At the r2SCAN+rVV10 level, Rb3LaPu2Te6 (C2/m) shows a me*[100] of 16 m₀ and a b-axis electron effective mass of 24 m₀. According to r2SCAN, monoclinic SnMg4S6 (Cc, monoclinic) has an electron m* at 15° relative to the a–b plane normal of 0.28 m₀, a b-axis electron effective mass of 0.62 m₀ and an effective electron mass at 15° to the a direction of 0.68 m₀. According to r2SCAN, tetragonal Pu3BiK4O12 (I4/mmm, tetragonal) has an electron mass m* in the basal (ab) plane of 1.0 m₀ and an electron effective mass along [001] of 1.9 m₀. According to r2SCAN, orthorhombic ZrBa5N4F2 (Amm2, orthorhombic) has a b-axis electron effective mass of 0.46 m₀, a me*[100] of 0.61 m₀ and an electron effective mass along [001] of 1.3 m₀. According to r2SCAN, monoclinic NbPuO4 (C2/c, monoclinic) has an electron mass in a direction 18° away from the perpendicular to the b–c plane of 4.3 m₀, a b-axis electron effective mass of 6.1 m₀ and an electron mass 18° off the c-axis of 7.8 m₀. According to r2SCAN+rVV10, CaTmAgTe3 (P21/m) has an effective electron mass at 5° to the a direction of 0.22 m₀, a b-axis electron effective mass of 0.30 m₀ and an electron m* at 5° relative to the a–b plane normal of 1.6 m₀. According to r2SCAN+rVV10, tetragonal TaK2RbTe4 (I-42m, tetragonal) has an electron mass m* in the basal (ab) plane of 1.0 m₀ and an electron effective mass along [001] of 0.80 m₀. According to r2SCAN+rVV10, triclinic C10H6Te2 (P-1, triclinic) has an effective electron mass at 18° to the a direction of 1.1 m₀, an electron effective mass at 18° from the normal to the ac plane of 2.5 m₀ and an electron m* at 4° relative to the a–b plane normal of 9.2 m₀. According to r2SCAN, monoclinic SnSrO3 (C2/c, monoclinic) has an electron m* at 3° relative to the a–b plane normal of 0.36 m₀, a b-axis electron effective mass of 0.44 m₀ and an effective electron mass at 3° to the a direction of 0.45 m₀. At the r2SCAN level, monoclinic Cu3Ga2Se6O18 (P2_1/c, monoclinic) shows an electron effective mass along [001] of 39 m₀. At the r2SCAN+rVV10 level, Na3BaCa2BiSb2 (Amm2) shows an electron effective mass along [001] of 0.37 m₀, a me*[100] of 0.42 m₀ and a b-axis electron effective mass of 0.74 m₀. According to r2SCAN+rVV10, Ge2SeS3 (Cm) has an electron mass in a direction 18° away from the perpendicular to the b–c plane of 0.50 m₀, an electron mass 18° off the c-axis of 0.68 m₀ and a b-axis electron effective mass of 0.69 m₀. At the r2SCAN+rVV10 level, monoclinic Tm2TbTl3Se6 (C2/m, monoclinic) shows an effective electron mass at 6° to the a direction of 0.79 m₀, a b-axis electron effective mass of 0.80 m₀ and an electron m* at 6° relative to the a–b plane normal of 0.82 m₀. According to r2SCAN, La2Mo2O9 (P1) has an electron mass 9° off the c-axis of 2.6 m₀ and an effective electron mass at 9° to the a direction of 7.0 m₀. At the r2SCAN level, rhombohedral V2CaSr2O8 (R-3m, rhombohedral) shows an electron mass m* in the basal (ab) plane of 2.6 m₀ and an electron effective mass along [001] of 2.4 m₀. According to r2SCAN+rVV10, monoclinic Ca6S5 (C2/m, monoclinic) has an electron m* at 10° relative to [10−1] of 0.59 m₀, an electron m* at 10° relative to [101] of 0.61 m₀ and a b-axis electron effective mass of 0.64 m₀.